Calculated properties

crystal & space group & functional & layer-to-layer distance in the crystal [Å] & shortest interlayer contact distance d$_{min}$ [Å] \\
\hline
monoclinic AuMo$_{6}$Te$_{6}$ & No. 12 & r2SCAN+rVV10 & 7.90 & 3.71 \\